Simulation summary

Tl₂MnF₄ (space group I4/mmm) was studied in HSE06 hybrid DFT, where its largest unsigned sphere-projected magnetic moment among manganese sites equals 4.25 μB.
Sr₂Ni₃F₁₀ (space group C2/m) was studied in HSE06 hybrid DFT, where its largest unsigned sphere-projected magnetic moment among nickel sites equals 1.75 μB.